Calculated properties

We ran hybrid DFT (HSE06) on CsCuZrSe3 in Cmcm and found that its highest vibration at Γ, without the longitudinal shift, in HSE06 is 235 cm⁻¹, its scattering efficiency of the strongest Raman line between 150 and 450 cm⁻¹ in HSE06 is 761.2 10⁻⁹ per cm and steradian, its scattering efficiency of all the Raman lines between 150 and 450 cm⁻¹, longitudinal ones aside, in HSE06 is 1094.5 10⁻⁹ per cm and steradian, its share of the strongest Raman line between 150 and 450 cm⁻¹ in the spectrum's area, in HSE06 is 40 % and its strongest Raman line between 150 and 450 cm⁻¹ in HSE06 is 164 cm⁻¹. We ran r2SCAN+SOC on Cs2NaBP2 in C2/m and found that its valence spin splitting is 0.00 meV, its valence spin splitting coefficient α is 0.00 eV Å, its conduction spin splitting is 0.00 meV and its conduction spin splitting coefficient α is 0.00 eV Å. We ran DFT (r2SCAN) on CrMn2Zn in P4/mmm and found that its mean Bader charge (Cr) is 0.15 e, its mean Bader charge (Mn) is 0.15 e and its mean Bader charge (Zn) is -0.44 e. When In15SbO24 in R3 is calculated with hybrid DFT (HSE06), the volume is 13.2 Å³ per atom. When Na2InLaIBr5 in P1 is calculated with PET-MAD-S 1.6 (machine-learned potential), the lowest optical phonon at the zone centre (negative if imaginary) is 36.22 cm⁻¹. We ran DFT (r2SCAN) on a ZrTiCr2Ge2(110) slab in I4mm and found that its surface energy is 1.62 J/m². We ran DFT (r2SCAN) on Ti2Co3Ir3 in Pmmm and found that its plasma frequency is 4.03 eV, its rms Fermi velocity is 3.56 ×10⁵ m/s, its resistivity times mean free path is 11.9 ×10⁻¹⁶ Ω m², its lowest plasma frequency is 3.56 eV, its highest plasma frequency is 4.54 eV and its resistivity times mean free path along best axis is 8.97 ×10⁻¹⁶ Ω m². We ran r2SCAN+rVV10 on C14H28N4O18S2V2 in P-1 and found that its field gradient Vzz (V) is 1.62 ×10²¹ V/m², its field gradient's asymmetry (V) is 0.71, its quadrupole coupling size (V) is 2.04 MHz, its highest NQR line (V) is 0.413 MHz, its field gradient Vzz (S) is 3.10 ×10²¹ V/m² and its field gradient's asymmetry (S) is 0.36. When a substitutionally disordered alloy of Ag0.367Cu0.633GaO2 in R-3m is calculated with DFT (r2SCAN), the mean nearest neighbour distances (Ag–O) is 2.05 Å and the mean nearest neighbour distances (Cu–O) is 1.88 Å. We ran r2SCAN+U on UAm3O7 in Cmcm and found that its formation energy is -3.46 eV per atom. We ran r2SCAN+U+rVV10 on copper(I) perrhenate (CuReO4) in I-4 and found that its density is 5.72 g/cm³ and its energy above competing phases is 74 meV/atom. When CuReO4 (phase not stated) is measured, the density is 5.7 g/cm³. We ran DFT (r2SCAN) on BaMgNiGa2 in P4/mmm and found that its quadrupole coupling size (Mg) is 16.8 MHz, its highest NQR line (Mg) is 5.04 MHz, its field gradient Vzz (Ni) is -0.87 ×10²¹ V/m², its field gradient's asymmetry (Ni) is 0.00, its quadrupole coupling size (Ni) is 3.40 MHz and its highest NQR line (Ni) is 1.70 MHz. When MgAsSe3 in R-3 is calculated with r2SCAN+rVV10, the hole mass (in the ab plane) is 0.98 m_e and the hole mass (along c) is 2.1 m_e. We ran r2SCAN+U on CsNp2O7 in Pm and found that its mean Bader basin volume (Cs) is 33.7 Å³, its mean Bader basin volume (Np) is 14.5 Å³ and its mean Bader basin volume (O) is 15.9 Å³. We ran PET-OMat-S+D3(BJ) (machine-learned potential) on AuCoS2 in R-3m and found that its elastic Debye temperature is 299.0 K. We ran DFT (r2SCAN) on CoU2S5 in C2/c and found that its states at the Fermi level per eV per atom of its element (Co 3d) is 0.22, its states at the Fermi level per eV per atom of its element (U 6d) is 0.035, its states at the Fermi level per eV per atom of its element (U 5f) is 0.39 and its states at the Fermi level per eV per atom of its element (S 3p) is 0.058. We ran DFT (r2SCAN) on Li5TcO6 in C2/m (at 300 K) and found that its frequency below which heat is carried (50%) is 96 cm-1 and its frequency below which heat is carried (90%) is 311 cm-1. When Ba2Zn2Sb2O in P63/mmc is calculated with r2SCAN+rVV10, the bulk modulus is 52 GPa. When conduction-band electrons in silver nitrate (AgNO3) in R3m is calculated with r2SCAN+SOC, the Seebeck coefficient at 900 K (doping 1e+18 per cm³) is -667 μV/K, the Seebeck coefficient at 900 K (doping 1e+19 per cm³) is -469 μV/K, the Seebeck coefficient at 900 K (doping 1e+20 per cm³) is -276 μV/K and the Seebeck coefficient at 900 K (doping 1e+21 per cm³) is -113 μV/K. We ran hybrid DFT (HSE06) on Fe(i) in amorphous Si33.33O66.67 (mean over sites) (remark: this method failed its lab check; a learned potential made the glass; HSE06 spreads holes too much in silica) and found that its transition level above valence band (+2/+1) is 3.14 eV, its transition level below conduction band (+2/+1) is 4.35 eV, its transition level above valence band (+1/0) is 4.65 eV and its transition level below conduction band (+1/0) is 2.84 eV. When CaZn3O4 in Amm2 is calculated with DFT (r2SCAN), the nearest neighbours (Zn–O) is 1.91 Å and the nearest neighbours (Ca–O) is 2.20 Å. We ran DFT (r2SCAN) on Sr2Pd2Ga in Immm and found that its states at the Fermi level per eV per atom of its element (Sr 4d) is 0.34, its states at the Fermi level per eV per atom of its element (Pd 4d) is 0.18, its states at the Fermi level per eV per atom of its element (Ga 4s) is 0.037 and its states at the Fermi level per eV per atom of its element (Ga 4p) is 0.73. We ran PET-OMat-S (machine-learned potential) on HfWNb2C4 in Pmmm and found that its lowest optical phonon at the zone centre (negative if imaginary) is 81.88 cm⁻¹. We ran DFT (r2SCAN) on HfZr2Co4As4 in Pm and found that its field gradient Vzz (Hf) is 7.20 ×10²¹ V/m², its field gradient's asymmetry (Hf) is 0.63, its quadrupole coupling size (Hf) is 587 MHz and its highest NQR line (Hf) is 120 MHz. When Ba3Cu2Ge4 in C2/m is calculated with DFT (r2SCAN), the electrons per atom (filled shells, Ba 5p) is 6.0, the band centre from the Fermi level (filled shells, Ba 5p) is -13.57 eV, the electrons per atom (filled shells, Cu 3d) is 9.8, the band centre from the Fermi level (filled shells, Cu 3d) is -2.90 eV, the electrons per atom (filled shells, Ge 4s) is 1.6 and the band centre from the Fermi level (filled shells, Ge 4s) is -8.18 eV. When Sc12HfIn3 in P4/mmm is calculated with DFT (r2SCAN), the plasma frequency is 1.70 eV, the rms Fermi velocity is 1.96 ×10⁵ m/s, the resistivity times mean free path is 36.2 ×10⁻¹⁶ Ω m², the lowest plasma frequency is 1.44 eV, the highest plasma frequency is 1.82 eV and the resistivity times mean free path along best axis is 31.0 ×10⁻¹⁶ Ω m². When the Fe(Ga)-Be(i) associate in wurtzite gallium nitride is calculated with DFT (r2SCAN), the transition level above valence band (+2/+1) is 0.87 eV and the transition level above valence band (+1/0) is 2.23 eV. When Sr2Rh3PtBi4 in P-4m2 is calculated with r2SCAN+rVV10, the plasma frequency is 4.02 eV, the rms Fermi velocity is 5.07 ×10⁵ m/s, the resistivity times mean free path is 16.2 ×10⁻¹⁶ Ω m², the lowest plasma frequency is 2.35 eV, the highest plasma frequency is 4.64 eV and the resistivity times mean free path along best axis is 12.3 ×10⁻¹⁶ Ω m². We ran hybrid DFT (HSE06) on Sr3Cr2O8 in P1 and found that its theoretical band gap is 2.27 eV. When Ca2OTe in P4/nmm is calculated with DFT (r2SCAN), the mean on site force constant (Ca) is 101 N/m, the mean on site force constant (O) is 120 N/m and the mean on site force constant (Te) is 72 N/m. We ran DFT (r2SCAN) on FeCo3Si4 in R3 and found that its elastic constant (C11) is 408 GPa, its elastic constant (C12) is 131 GPa, its elastic constant (C13) is 127 GPa, its elastic constant (C33) is 410 GPa, its elastic constant (C44) is 134 GPa and its elastic constant (C14) is -7.7 GPa. When K3Ra2AmO6 in C2/m is calculated with DFT (r2SCAN), the electrons per atom (filled shells, O 2p) is 5.1 and the band centre from the valence band top (filled shells, O 2p) is -1.94 eV.